Simulation summary

compound & space group & case & method & remark & result \\
\hline
BaGa2Se4 & Cccm & F on Se's site, site 8l at 0.24 0.91 0 & r2SCAN+rVV10 with HSE06 band edges & - & zero-phonon energy for hole capture at a centre of charge 0 1.91 eV; relaxation energy for hole capture in charge state 0 1.06 eV; average phonon energy for hole capture in charge state 0 16 meV; lower bound on the electron–phonon coupling strength (Huang–Rhys S) for hole capture at defect charge 0 65.2; classical barrier ΔE$_{b}$ for non-radiative hole capture in the 0 charge state 0.17 eV; emission peak energy for radiative hole capture in charge state 0 0.85 eV \\
rhombohedral B$_{4}$C & - & phosphorus-on-carbon substitution, site 3a at 0 0 0 & r2SCAN with HSE06 band edges & - & zero-phonon energy for hole capture at a centre of charge 0 1.54 eV; relaxation energy for hole capture in charge state 0 0.22 eV; average phonon energy for hole capture in charge state 0 62 meV; classical barrier ΔE$_{b}$ for non-radiative hole capture in the 0 charge state 1.93 eV; emission peak energy for radiative hole capture in charge state 0 1.32 eV; emission bandwidth at room temperature for hole capture by a center of charge 0 0.30 eV \\
zinc blende GaAs & F$\bar{4}$3m, no. 216 & ruthenium at an interstitial site & DD-RSH-CAM & - & ZPL of the conduction-band-to-defect transition (initial charge state +2) 1.27 eV; d$_{FC}$ (electron capture, initial charge state +2) 0.19 eV; average phonon energy ⟨ħω⟩ for electron trapping at a defect of charge +2 21 meV; lower-bound Huang-Rhys factor for capture of an electron by the defect with charge +2 9.3; classical electron capture barrier ΔE$_{b}$ (initial charge +2) 1.50 eV; E$_{em}$ (radiative e⁻ capture, initial charge +2) 1.08 eV \\
ZnGa2S4 & P-42m & F on S's site & r2SCAN with HSE06 band edges & further charges may be stable & zero-phonon energy for hole capture at a centre of charge -1 2.20 eV; relaxation energy for hole capture in charge state -1 1.35 eV; average phonon energy for hole capture in charge state -1 19 meV; lower bound on the electron–phonon coupling strength (Huang–Rhys S) for hole capture at defect charge -1 70.3; classical barrier ΔE$_{b}$ for non-radiative hole capture in the -1 charge state 0.13 eV; emission peak energy for radiative hole capture in charge state -1 0.85 eV \\
chalcopyrite GaAlAs2 & I-42d & Si on Ga's site & r2SCAN with HSE06 band edges & further charges may be stable & zero-phonon energy for hole capture at a centre of charge -1 1.90 eV; relaxation energy for hole capture in charge state -1 1.24 eV; average phonon energy for hole capture in charge state -1 17 meV; lower bound on the electron–phonon coupling strength (Huang–Rhys S) for hole capture at defect charge -1 73.8; classical barrier ΔE$_{b}$ for non-radiative hole capture in the -1 charge state 0.09 eV; emission peak energy for radiative hole capture in charge state -1 0.66 eV \\
Rb$_{2}$Zn$_{2}$AsP & P$\bar{6}$m2, no. 187 & chromium-on-zinc substitution, site 1c at 1/3 2/3 0 & r2SCAN+rVV10 with HSE06 band edges & further charges may be stable & zero-phonon energy for hole capture at a centre of charge -1 1.01 eV; relaxation energy for hole capture in charge state -1 0.19 eV; average phonon energy for hole capture in charge state -1 26 meV; lower bound on the electron–phonon coupling strength (Huang–Rhys S) for hole capture at defect charge -1 7.6; classical barrier ΔE$_{b}$ for non-radiative hole capture in the -1 charge state 0.85 eV; emission peak energy for radiative hole capture in charge state -1 0.81 eV \\
ZnBe3Se4 & P-43m & Zn vacancy & r2SCAN with HSE06 band edges & further charges may be stable & ZPL of the conduction-band-to-defect transition (initial charge state -1) 2.15 eV; d$_{FC}$ (electron capture, initial charge state -1) 0.29 eV; average phonon energy ⟨ħω⟩ for electron trapping at a defect of charge -1 53 meV; lower-bound Huang-Rhys factor for capture of an electron by the defect with charge -1 5.5; classical electron capture barrier ΔE$_{b}$ (initial charge -1) 2.94 eV; E$_{em}$ (radiative e⁻ capture, initial charge -1) 1.86 eV \\
Ba$_{2}$SrTeO$_{6}$ & R$\bar{3}$, no. 148 & vanadium-on-tellurium substitution & r2SCAN with HSE06 band edges & further charges may be stable & ZPL of the conduction-band-to-defect transition (initial charge state 0) 3.70 eV; d$_{FC}$ (electron capture, initial charge state 0) 1.67 eV; average phonon energy ⟨ħω⟩ for electron trapping at a defect of charge 0 54 meV; lower-bound Huang-Rhys factor for capture of an electron by the defect with charge 0 31.0; E$_{em}$ (radiative e⁻ capture, initial charge 0) 2.03 eV \\
C$_{6}$H$_{2}$PO$_{2}$F$_{5}$ & P2$_{1}$, no. 4 & missing hydrogen atom, site 2a at 0.47 0.0 0.89 & r2SCAN+rVV10 with HSE06 band edges & - & zero-phonon energy for hole capture at a centre of charge -1 2.72 eV \\
LiPrO$_{2}$ & P2$_{1}$/c, no. 14 & magnesium-on-praseodymium substitution & r2SCAN with HSE06 band edges & - & ZPL of the conduction-band-to-defect transition (initial charge state 0) 4.13 eV; d$_{FC}$ (electron capture, initial charge state 0) 1.33 eV; average phonon energy ⟨ħω⟩ for electron trapping at a defect of charge 0 53 meV; lower-bound Huang-Rhys factor for capture of an electron by the defect with charge 0 25.0; classical electron capture barrier ΔE$_{b}$ (initial charge 0) 1.48 eV; E$_{em}$ (radiative e⁻ capture, initial charge 0) 2.80 eV \\
AgMg$_{2}$GaTe$_{4}$ & I$\bar{4}$2m, no. 121 & silicon-on-gallium substitution & r2SCAN+rVV10 with HSE06 band edges & - & zero-phonon energy for hole capture at a centre of charge 0 1.58 eV; relaxation energy for hole capture in charge state 0 0.30 eV; average phonon energy for hole capture in charge state 0 20 meV; lower bound on the electron–phonon coupling strength (Huang–Rhys S) for hole capture at defect charge 0 14.9; classical barrier ΔE$_{b}$ for non-radiative hole capture in the 0 charge state 1.35 eV; emission peak energy for radiative hole capture in charge state 0 1.28 eV \\
LaY$_{7}$O$_{12}$ & C2/c, no. 15 & magnesium-on-lanthanum substitution & r2SCAN with HSE06 band edges & - & ZPL of the conduction-band-to-defect transition (initial charge state 0) 4.48 eV; d$_{FC}$ (electron capture, initial charge state 0) 1.16 eV; average phonon energy ⟨ħω⟩ for electron trapping at a defect of charge 0 48 meV; lower-bound Huang-Rhys factor for capture of an electron by the defect with charge 0 24.2; classical electron capture barrier ΔE$_{b}$ (initial charge 0) 2.37 eV; E$_{em}$ (radiative e⁻ capture, initial charge 0) 3.32 eV \\
Mg$_{3}$SeS$_{2}$ & Immm, no. 71 & missing selenium atom & r2SCAN with HSE06 band edges & further charges may be stable & zero-phonon energy for hole capture at a centre of charge +1 1.85 eV; relaxation energy for hole capture in charge state +1 0.78 eV; average phonon energy for hole capture in charge state +1 37 meV; classical barrier ΔE$_{b}$ for non-radiative hole capture in the +1 charge state 0.37 eV; emission peak energy for radiative hole capture in charge state +1 1.07 eV \\
weberite-type Y$_{3}$TaO$_{7}$ & C222$_{1}$, no. 20 & fluorine-on-oxygen substitution, site 8c at 0.18 0.37 0.54 & r2SCAN with HSE06 band edges & - & zero-phonon energy for hole capture at a centre of charge 0 3.91 eV; relaxation energy for hole capture in charge state 0 1.24 eV; average phonon energy for hole capture in charge state 0 57 meV; lower bound on the electron–phonon coupling strength (Huang–Rhys S) for hole capture at defect charge 0 21.7; classical barrier ΔE$_{b}$ for non-radiative hole capture in the 0 charge state 1.44 eV; emission peak energy for radiative hole capture in charge state 0 2.67 eV \\
Sr$_{2}$MgAs$_{2}$ & Cmc2$_{1}$, no. 36 & oxygen-on-arsenic substitution, site 4a at 0 0.17 0.73 & r2SCAN+rVV10 with HSE06 band edges & - & zero-phonon energy for hole capture at a centre of charge 0 1.35 eV; relaxation energy for hole capture in charge state 0 0.44 eV; average phonon energy for hole capture in charge state 0 27 meV; lower bound on the electron–phonon coupling strength (Huang–Rhys S) for hole capture at defect charge 0 16.7; classical barrier ΔE$_{b}$ for non-radiative hole capture in the 0 charge state 0.46 eV; emission peak energy for radiative hole capture in charge state 0 0.91 eV \\
Sr$_{5}$Ti$_{2}$N$_{6}$ & C2/c, no. 15 & oxygen-on-nitrogen substitution, site 8f at 0.06 0.48 0.38 & r2SCAN with HSE06 band edges & further charges may be stable & zero-phonon energy for hole capture at a centre of charge 0 2.21 eV; relaxation energy for hole capture in charge state 0 0.48 eV; average phonon energy for hole capture in charge state 0 65 meV; lower bound on the electron–phonon coupling strength (Huang–Rhys S) for hole capture at defect charge 0 7.4; classical barrier ΔE$_{b}$ for non-radiative hole capture in the 0 charge state 1.54 eV; emission peak energy for radiative hole capture in charge state 0 1.73 eV \\